Crystal & Space group & Functional & Result \\
\hline
Cu$_{2}$Te$_{2}$O$_{5}$Br$_{2}$ & P$\bar{4}$ & r2SCAN meta-GGA & nearest neighbours (Te–O) 1.88 Å; nearest neighbours (Cu–O) 1.93 Å; nearest neighbours (Cu–Br) 2.38 Å \\
Cu$_{6}$OF$_{11}$ & Amm2 & r2SCAN meta-GGA & nearest neighbours (Cu–O) 1.86 Å; nearest neighbours (Cu–F) 1.91 Å \\
Sr$_{4}$Cu$_{2}$WMoO$_{12}$ & P4/m & r2SCAN meta-GGA & nearest neighbours (Mo–O) 1.91 Å; nearest neighbours (W–O) 1.91 Å; nearest neighbours (Cu–O) 1.96 Å; nearest neighbours (Sr–O) 2.63 Å \\
Ba$_{2}$NbMoO$_{6}$ & Fm$\bar{3}$m & r²SCAN+U & nearest neighbours (Nb–O) 2.00 Å; nearest neighbours (Mo–O) 2.12 Å; nearest neighbours (Ba–O) 2.91 Å \\